Computed values

CsCeF5 in P21/c, (001) surface, ending in CsF over Cs, from the bulk band edges by HSE06 => VBM depth below vacuum 9.58 eV
Cu2Ba2TeSeF2 in P4mm by r²SCAN => m_e* 0.39 m_0
MgTmNaCl6 in P-31c by r²SCAN+rVV10 => mean Bader charge on sodium atoms 0.89 e, mean Bader charge on thulium atoms 2.14 e, mean Bader charge on magnesium atoms 1.74 e, mean Bader charge on chlorine atoms -0.80 e
BiAgGeTe3 in P2_1/m by r²SCAN+rVV10 => nearest-neighbour Ge–Te distance 2.78 Å, nearest-neighbour Ag–Te distance 2.79 Å, nearest-neighbour Bi–Te distance 3.10 Å